C6H10CdCl4N2 (P21/c), electrons
functional: HSE06 with spin–orbit coupling
highest power factor over relaxation time (300 K): 4.8 ×10¹⁰ W/(m K² s)
highest power factor over relaxation time (600 K): 9.9 ×10¹⁰ W/(m K² s)
highest power factor over relaxation time (900 K): 12 ×10¹⁰ W/(m K² s)